Simulation summary

Compound & Symmetry & Functional & Work function [eV] \\
\hline
CeRhZn2(1 3 0) surface & Cmcm, No. 63 & DFT (r2SCAN) & 3.33 \\